Zn₆TiZr in P6̄m2 by r2SCAN meta-GGA → real part of the dielectric function at 633 nm -0.44, imaginary dielectric function ε2(633 nm) 15
AgSc₃CdMg in I4/mmm by rSCAN (remark: doubtful: it includes the strain energy of another functional's geometry) → E_form -0.23 eV atom⁻¹
Bi₂PdRhSr(100) slab in P2₁/m, top layer Bi, then SrPdBi by r2SCAN+rVV10 → perpendicular relaxation of the outermost bismuth atoms away from the slab's central plane 0.09 Å
MnTl₂LiF₆ in I4/mmm by r2SCAN+U → Mn atomic magnetic moment μ(Mn) 3.31 μ_B
Zn₆Co₆Sc in Immm by r2SCAN meta-GGA → magnetic polarization J 0.59 T, Fermi-level spin polarization 24 %
CdZnS2 in P3m1, -1% biaxial strain in the (0001) plane by PBE0@PBE → computed Eg (direct) 3.101 eV
ScAuBaS₃ in P2₁/m by r2SCAN meta-GGA → second-order elastic constant C11 71.8 GPa, second-order elastic constant C12 35.8 GPa, second-order elastic constant C13 49.1 GPa, second-order elastic constant C22 115 GPa, second-order elastic constant C23 38.3 GPa, second-order elastic constant C33 94.9 GPa
MnO3 in Ama2 by r2SCAN meta-GGA → computed electronic band gap 0.55 eV
a-Ge₀.₃₆Te₀.₃₅Se₀.₂₉ by r2SCAN+rVV10 (remark: a learned potential made the glass) → harmonic heat capacity at 100 K 0.195 J g⁻¹ K⁻¹, harmonic heat capacity at 150 K 0.227 J g⁻¹ K⁻¹, harmonic heat capacity at 200 K 0.242 J g⁻¹ K⁻¹, harmonic heat capacity at 250 K 0.250 J g⁻¹ K⁻¹, harmonic heat capacity at room temperature 0.255 J g⁻¹ K⁻¹, harmonic heat capacity at 400 K 0.260 J g⁻¹ K⁻¹
RuCs₂Te₃O₁₂ in R3̄m by r2SCAN meta-GGA → Te 5p orbital occupancy per atom 1.2, tellurium 5p band centre (filled states only, valence band top at zero) -7.16 eV, O 2p orbital occupancy per atom 4.9, oxygen 2p band centre (filled states only, valence band top at zero) -3.87 eV
rhodochrosite (MnCO3) in R-3c by PBEsol+U → electronic contribution to the dielectric constant 3.34, ε0 − ε∞ 6.19, refraction index 1.83, birefringence 0.235, below-gap reflectance 0.086, αel 5.39 Å³ per formula unit; vs expt.: refractive index = 1.738 (calcite type, geometric mean of ordinary (twice) and extraordinary indices), size of the birefringence = 0.22 (rhodochrosite, at 589 nm)
Mg₂TlCs₂F₇ in I4/mmm by r2SCAN meta-GGA → ΔE_hull 13 meV per atom, cohesive energy 4.31 eV atom⁻¹, density 5.52 g/cm³, formation energy per atom including spin-orbit coupling -3.209 eV atom⁻¹
TiBaGeO₅ in C2/c, free holes by HSE06 + spin-orbit coupling → S (900 K, doping 1e+18 cm⁻³) 872 uV/K, S (900 K, doping 1e+19 cm⁻³) 674 uV/K, S (900 K, doping 1e+20 cm⁻³) 475 uV/K, S (900 K, doping 1e+21 cm⁻³) 277 uV/K
PbBa₄Cl₁₀ in R3̄m by r2SCAN+rVV10 → ΔE_hull 22 meV per atom, cohesive energy 4.37 eV atom⁻¹, density 3.92 g/cm³, formation energy per atom including spin-orbit coupling -2.672 eV atom⁻¹
a-Sb₀.₅₅S₀.₃₇Ge₀.₀₈ by r2SCAN+rVV10 (remark: a learned potential made the glass; this method failed its lab check; its conductivities tend to be low) → harmonic (Allen-Feldman) thermal conductivity at 100 K 0.143 W m-1 K-1, harmonic (Allen-Feldman) thermal conductivity at 150 K 0.153 W m-1 K-1, harmonic (Allen-Feldman) thermal conductivity at 200 K 0.157 W m-1 K-1, harmonic (Allen-Feldman) thermal conductivity at 250 K 0.159 W m-1 K-1, harmonic (Allen-Feldman) thermal conductivity at 400 K 0.161 W m-1 K-1, harmonic (Allen-Feldman) thermal conductivity at 500 K 0.162 W m-1 K-1
CuPt₂Ba₃ in Pnma by r2SCAN meta-GGA → principal EFG component Vzz at the Cu site 6.55 ×10²¹ V/m², quadrupole asymmetry parameter for copper 0.13, modulus of the copper nuclear quadrupole coupling e²Qq/h 34.8 MHz, maximum copper nuclear quadrupole resonance (NQR) frequency 17.5 MHz
sapphire (Al₂O₃), C-Zr pair (C(O)–Zr(Al)) by PBE0 (remark: C_O–Zr_Al(+7) has rearranged away from the named sites; C_O–Zr_Al(+7) may not be converged; C_O–Zr_Al(+5) may not be converged; the host may rearrange around C_O–Zr_Al(+5); the host may rearrange around C_O–Zr_Al(+7)) → (7+/5+) charge transition level above the VBM 0.81 eV
TaCsB₂O₆ in Pmn2₁ by r2SCAN meta-GGA (remark: signs depend on the cell's orientation) → SHG coefficient d33 0.63 pm/V, SHG coefficient d31 0.20 pm/V, SHG coefficient d32 -0.18 pm/V
Bi2S2Te in C2/m by r2SCAN+D3(BJ) → me* 0.19 m_0
C₉H₇BN₁₀ in P1̄ by r2SCAN+rVV10 → atomic volume 10.5 Å^3/atom
Ni₄Cr in I4/m by DFT (PBEsol) → Debye characteristic temperature from elastic data 546.9 K
Cr₄Ac₃LaO₁₂ in Pm by r2SCAN+U → ΔE_hull 4 meV per atom, density 8.33 g/cm³, formation energy per atom including spin-orbit coupling -3.189 eV atom⁻¹
InSiP3 in Pnma by r2SCAN meta-GGA → ratio of bulk to shear moduli (K/G) 1.62, speed of longitudinal sound waves 6.02 km s⁻¹, shear-wave speed cs 3.51 km s⁻¹, mean sound velocity vm 3.89 km s⁻¹, T_Debye 423 K, minimum lattice thermal conductivity κ_min 0.97 W m-1 K-1
AuY₄La in P4/mmm by SevenNet-0 (machine-learned potential) → G_Hill 7.97 GPa, E_Hill 22.59 GPa, elastic stiffness constant C11 61.57 GPa, elastic stiffness constant C12 43.58 GPa, elastic stiffness constant C13 37.33 GPa, elastic stiffness constant C33 54.35 GPa